Computed values

formula & symmetry & theory & result \\
\hline
AgZnPO$_4$ & P2$_1$ & r2SCAN shifted to the HSE06 gap & refractive index in the long-wavelength limit 1.71; electronic contribution to the dielectric constant 2.93; n(589 nm) 1.73; double refraction at long wavelengths 0.017; birefringence at 589 nm 0.017; V-number 52 \\
CsAuSe & Cmcm & r2SCAN+rVV10 shifted to the HSE06 gap & refractive index in the long-wavelength limit 2.20; electronic contribution to the dielectric constant 4.83; n(589 nm) 2.32; double refraction at long wavelengths 0.374; birefringence at 589 nm 0.460; V-number 12 \\
Ag$_2$HgIrF$_8$ & P2/m & r2SCAN shifted to the HSE06 gap & refractive index in the long-wavelength limit 1.90; electronic contribution to the dielectric constant 3.61; n(589 nm) 2.51; double refraction at long wavelengths 0.362; birefringence at 589 nm 1.359; threshold energy for direct absorption of 1 per micrometer 1.82 eV \\
Rb$_2$ScSi$_4$O$_{10}$F & P2$_1$/m & r2SCAN shifted to the HSE06 gap & refractive index in the long-wavelength limit 1.57; electronic contribution to the dielectric constant 2.45; n(589 nm) 1.58; double refraction at long wavelengths 0.031; birefringence at 589 nm 0.034; V-number 70 \\
MgAlCrS$_4$ & Imma & r2SCAN shifted to the HSE06 gap & refractive index in the long-wavelength limit 2.43; electronic contribution to the dielectric constant 5.92; n(589 nm) 2.58; double refraction at long wavelengths 0.072; birefringence at 589 nm 0.094; V-number 12 \\
Ac2PtO4 & Cmce & r2SCAN shifted to the HSE06 gap & refractive index in the long-wavelength limit 2.47; electronic contribution to the dielectric constant 6.09; n(589 nm) 3.28; double refraction at long wavelengths 0.488; birefringence at 589 nm 1.501; threshold energy for direct absorption of 1 per micrometer 2.17 eV \\
Na5Ho4Si4O16F & I-4 & r2SCAN shifted to the HSE06 gap & refractive index in the long-wavelength limit 1.69; electronic contribution to the dielectric constant 2.87; n(589 nm) 1.71; double refraction at long wavelengths 0.006; birefringence at 589 nm 0.006; V-number 64 \\
TiAs$_2$O$_7$ & P2$_1$/c & r2SCAN shifted to the HSE06 gap & refractive index in the long-wavelength limit 1.86; electronic contribution to the dielectric constant 3.45; n(589 nm) 1.90; double refraction at long wavelengths 0.043; birefringence at 589 nm 0.048; V-number 28 \\
PbHF$_3$ & P2$_1$/m & r2SCAN shifted to the HSE06 gap + SOC & refractive index in the long-wavelength limit 1.76; electronic contribution to the dielectric constant 3.09; n(589 nm) 1.79; double refraction at long wavelengths 0.060; birefringence at 589 nm 0.063; V-number 37 \\
CaCo$_2$(P$_2$O$_7$)$_2$ & P1 & r2SCAN+U shifted to the HSE06 gap & refractive index in the long-wavelength limit 1.86; electronic contribution to the dielectric constant 3.46; n(589 nm) 2.02; double refraction at long wavelengths 0.205; birefringence at 589 nm 0.366; threshold energy for direct absorption of 1 per micrometer 2.51 eV \\
C12H18Cu4I4N4 & P-1 & r2SCAN+rVV10 shifted to the HSE06 gap & refractive index in the long-wavelength limit 1.95; electronic contribution to the dielectric constant 3.81; n(589 nm) 2.01; double refraction at long wavelengths 0.148; birefringence at 589 nm 0.161; V-number 23 \\
NdTbCu2O2Se2 & P4mm & r2SCAN shifted to the HSE06 gap & refractive index in the long-wavelength limit 2.59; electronic contribution to the dielectric constant 6.70; n(589 nm) 2.77; double refraction at long wavelengths 0.097; birefringence at 589 nm 0.150; threshold energy for direct absorption of 1 per micrometer 2.48 eV \\
Cs$_2$U(BO$_3$)$_2$ & R$\bar{3}$m & r2SCAN+U shifted to the HSE06 gap & refractive index in the long-wavelength limit 1.74; electronic contribution to the dielectric constant 3.04; n(589 nm) 1.77; double refraction at long wavelengths 0.089; birefringence at 589 nm 0.097; V-number 45 \\
Cu$_2$IBr$_3$ & Pm & r2SCAN+rVV10 shifted to the HSE06 gap & refractive index in the long-wavelength limit 2.85; electronic contribution to the dielectric constant 8.10; n(589 nm) 2.36; double refraction at long wavelengths 1.545; birefringence at 589 nm 1.410; threshold energy for direct absorption of 1 per micrometer 1.29 eV \\
AgCuVO$_4$ & I$\bar{4}$ & r2SCAN shifted to the HSE06 gap & refractive index in the long-wavelength limit 2.26; electronic contribution to the dielectric constant 5.13; n(589 nm) 2.53; double refraction at long wavelengths 0.119; birefringence at 589 nm 0.121; threshold energy for direct absorption of 1 per micrometer 2.61 eV \\
RbLiPbBr$_4$ & P2$_1$/m & r2SCAN shifted to the HSE06 gap + SOC & refractive index in the long-wavelength limit 1.97; electronic contribution to the dielectric constant 3.88; n(589 nm) 2.06; double refraction at long wavelengths 0.102; birefringence at 589 nm 0.116; V-number 14 \\